{"formula": "PdCrO2 delafossite", "xc": "PBE+U", "unit cell volume (hexagonal axes) [Å³]": 139.3, "number of atoms in the cell": 12}
{"formula": "CsCaClI2", "sg": "P4/mmm", "xc": "MACE-MPA-0 (machine-learned potential)", "unit cell volume (5 atoms) [Å³]": 215.1, "volume per atom [Å³]": 43.01}
{"formula": "NbWS4", "sg": "Cm", "xc": "rev-vdW-DF2", "unit cell volume [Å³]": 220.7, "number of atoms in the cell": 12}
{"formula": "Co6SiSb", "sg": "P4/mmm", "xc": "PBEsol", "unit cell volume [Å³]": 88.85, "number of atoms in the cell": 8, "volume per atom [Å³]": 11.11}
{"formula": "Sr2ZnWO6", "sg": "C2/m", "xc": "HSE06", "unit cell volume (20 atoms) [Å³]": 250.0, "volume per atom [Å³]": 12.50}
{"formula": "HfMoS2Te2", "sg": "P-6m2", "xc": "LDA", "unit cell volume (Z = 1) [Å³]": 130.4}
{"formula": "La4Ga3Tl", "sg": "Pmm2", "xc": "PBEsol", "unit cell volume [Å³]": 223.4, "number of atoms in the cell": 8, "volume per atom [Å³]": 27.93}
{"formula": "CsLiZnS2", "sg": "I-4m2", "xc": "r2SCAN+D3(BJ)", "unit cell volume (10 atoms) [Å³]": 225.5, "volume per atom [Å³]": 22.55}
{"formula": "K2ZrClI3Br2", "sg": "Cm", "xc": "r²SCAN", "unit cell volume (Z = 2) [Å³]": 677.9}
{"formula": "GdFeO3-type YTiO3", "xc": "LDA", "unit cell volume [Å³]": 218.6, "number of atoms in the cell": 20}
{"formula": "ordered Mg0.5Cd2.5Y4Ag", "sg": "I4/mmm", "xc": "PBEsol", "unit cell volume (32 atoms) [Å³]": 789.0}
{"formula": "β-Ti3Au", "sg": "Pm-3n", "xc": "PBE0", "unit cell volume [Å³]": 132.2, "number of atoms in the cell": 8, "volume per atom [Å³]": 16.53}